ZnAg2GeTe4 (I-4), temperature: 300, bands: hse06, carriers: electrons, doping: 19 / AMSET without the carriers' screening of phonons (r2SCAN's bands fitted to HSE06's, with spin-orbit coupling) / n-type Seebeck coefficient S (10¹⁹ cm⁻³, 300 K, AMSET): -218 μV/K
TaHfCu6Te7I (R3m), temperature: 300, bands: hse06, carriers: electrons, doping: 19 / AMSET without the carriers' screening of phonons (r2SCAN's bands fitted to HSE06's, with spin-orbit coupling) / n-type Seebeck coefficient S (10¹⁹ cm⁻³, 300 K, AMSET): -464 μV/K / peak n-type thermoelectric power factor S²σ at room temperature from AMSET: 17.9 μW/(cm K²) / peak n-type thermoelectric power factor S²σ at room temperature along the most favorable axis, from AMSET: 19.1 μW/(cm K²) / AMSET peak σS² along the most favourable axis divided by σS² along the least favourable axis at equal n-type doping and 300 K: 1.1 / peak n-type ZT at room temperature with an assumed lattice thermal conductivity: 0.44